Q: What does r²SCAN+U+rVV10 give for Br6LiMnRb2 (P-3m1)?
A: The magnetic moment is 0.40 μB per atom.

Q: What does DFT (r2SCAN) give for Ba2Zn7Ga (P-4m2)?
A: The electrons per atom (filled shells, Ga 4p) is 3.4 and the band centre from the Fermi level (filled shells, Ga 4p) is -2.30 eV.

Task: estimate the DFT (r2SCAN) result for ordered Sr0.5Ca0.5SnO3 (Pmn21).
Answer: energy above hull 10 meV/atom, cohesive energy 5.23 eV/atom, density 5.96 g/cm³ and formation energy with spin-orbit coupling -2.476 eV/atom

Q: What does DFT (PBEsol) give for Ti5Nb (Amm2) (-3% uniaxial strain along [001])?
A: The volume is 16.6 Å³ per atom.

Q: What does DFT (r2SCAN) give for AuO12Sc6 (R-3)?
A: The net spin moment (with spin-orbit coupling) is 0.98 μB per formula unit.

Q: What does DFT (PBEsol) give for ordered Al0.5In0.5VO4 (C2/m)?
A: The mean electronic relative permittivity is 4.178 and the long-wavelength refractive index (mean over directions) is 2.044.

Task: estimate the r²SCAN-L result for Sc8Cd3Ag (C2/m).
Answer: density of states within about 0.4 eV of the Fermi level 1.370 states/eV per atom

Q: What does HISS+SOC give for ordered LaAgAl0.5In0.5Ga2 (Pmm2)?
A: The volume is 21.4 Å³ per atom.

Task: estimate the DFT (r2SCAN) result for K3O4Pd2 (Cmcm).
Answer: field gradient Vzz (O) -6.02 ×10²¹ V/m², field gradient's asymmetry (O) 0.52, quadrupole coupling size (O) 3.73 MHz and highest NQR line (O) 1.07 MHz

Task: estimate the r²SCAN with the gap of HSE06, with independent particles result for ordered BaHf0.5Ti0.5O3 (P4mm).
Answer: film's extinction coefficient k at 193 nm 0.69 and film's refractive index n at 193 nm 2.06

Q: What does HSEsol+SOC give for ordered ZrS0.5Te0.25Se1.25 (P1)?
A: The theoretical band gap is 0.47 eV.

Task: estimate the r²SCAN+rVV10 result for Fm-3m NaF (100)/Fm-3m ZrO2 (111).
Answer: work of separation 0.603 J/m², shortest distance across 2.17 Å and interface dipole -1.92 eV